Calculated properties

Within WC, LiSc<sub>2</sub>TaO<sub>6</sub> [R3, rhombohedral] is found to have an elastic stiffness constant C<sub>13</sub> of 57.51 GPa, an elastic stiffness constant C<sub>33</sub> of 178.0 GPa, an elastic stiffness constant C<sub>44</sub> of 57.37 GPa, a Poisson's ratio from the Hill-averaged bulk and shear moduli of 0.276, a speed of sound (longitudinal, polycrystalline) of 6.133 km s⁻¹ and an isotropic aggregate V<sub>S</sub> of 3.411 km s⁻¹.

Cd<sub>4</sub>BeS<sub>5</sub> [I-4m2, tetragonal] was studied in GGA-PBEsol, where its elastic stiffness constant C<sub>13</sub> equals 59.56 GPa, its elastic stiffness constant C<sub>33</sub> equals 93.67 GPa, its elastic stiffness constant C<sub>44</sub> equals 28.17 GPa, its Poisson's ratio from the Hill-averaged bulk and shear moduli equals 0.356, its speed of sound (longitudinal, polycrystalline) equals 4.549 km s⁻¹ and its isotropic aggregate V<sub>S</sub> equals 2.152 km s⁻¹.